First-principles data

Formula & Space group & Case & Theory & Result & lab value \\
\hline
monoclinic FeSi (iron silicide) & P2$_1$/c, No. 14 & - & r²SCAN & magnetic moment 0.00 μB/atom & FeSi (phase not stated): saturation moment per atom = 0.1 μB (5 K, disordered alloy, per Fe atom, magnetisation measurements) \\
Ho2PoS2 & Immm & (011) surface & r²SCAN+rVV10 & surface energy 0.53 J/m2 & - \\
orthorhombic CdSnZn$_2$Te$_4$ (cadmium tin zinc telluride) & Aem2, No. 39 & - & SevenNet-l3i5 (machine-learned potential) & transverse speed of sound in a polycrystal 1.059 km/s; elastic Debye temperature 109.3 K & - \\
triclinic Mg$_2$(SO$_3$)(SO$_4$) & P$\bar{1}$, No. 2 & - & HSE & electronic permittivity 2.40; refractive index 1.55; birefringence 0.083; reflectance below the gap 0.047; electronic polarisability 10.8 Å³ per formula unit & - \\
triclinic C$_{16}$H$_{12}$F$_3$NO$_2$ & P$\bar{1}$, No. 2 & - & HSE & theoretical band gap 2.45 eV & - \\
MgPt2Ag & P4/mmm & - & r²SCAN & unscreened plasma energy of free electrons 6.59 eV; least unscreened plasma energy over polarisations 6.13 eV; plasmonic quality −ε1/ε2 at 633 nm 0.35; sunlight absorbed by an opaque piece 34 %; daylight through a 10 nm film 29 %; width of hyperbolic range 0.00 eV & - \\
hexagonal SrZnSi (strontium zinc silicide) & P$\bar{6}$m2, No. 187 & - & r²SCAN & theoretical band gap 0.00 eV & - \\
cubic Ca-Sc-Au-Sn compound CaScAuSn & F$\bar{4}$3m, No. 216 & - & r²SCAN & nearest neighbours (Ca–Au) 3.11 Å; nearest neighbours (Ca–Sn) 3.11 Å; nearest neighbours (Sc–Au) 3.11 Å & - \\
hexagonal Nb-Mn-Ir compound NbMnIr$_6$ & P$\bar{6}$m2, No. 187 & - & r²SCAN & field gradient Vzz (Nb) -2.76 ×10²¹ V/m²; field gradient's asymmetry (Nb) 0.05; quadrupole coupling size (Nb) 21.3 MHz; highest NQR line (Nb) 3.56 MHz; field gradient Vzz (Mn) 0.93 ×10²¹ V/m² & - \\
Zn2GeTe4 & I-42m & - & r²SCAN+rVV10 & volume 30.2 Å³/atom & - \\
tetragonal Zr$_2$FePtSb$_2$ (zirconium iron platinum antimonide) & I$\bar{4}$2d, No. 122 & - & HSE06+SOC & undoped conductivity over relaxation time (900 K) 0.0014 ×10¹⁸ per Ω m s & - \\
orthorhombic Ba$_4$SbOTe & Cmcm, No. 63 & - & r²SCAN+rVV10 & volume 35.6 Å³/atom & - \\
tetragonal CuIr$_2$O$_6$ (copper iridium oxide) & P4$_2$/mnm, No. 136 & - & r²SCAN & bulk modulus 242 GPa & - \\
cubic Pd$_{16}$S$_7$ (palladium sulfide) & I$\bar{4}$3m, No. 217 & - & r²SCAN & superconducting temperature at other mu star (0.10) 2.6 K; superconducting temperature at other mu star (0.16) 1.1 K & - \\
trigonal Hf$_2$SnSSe$_5$ & P3m1, No. 156 & - & evGW0@r²SCAN & theoretical band gap 1.32 eV & - \\
monoclinic CdInF$_3$ (cadmium indium fluoride) & C2/m, No. 12 & - & r²SCAN+rVV10 & electron effective mass 0.57 m_e & - \\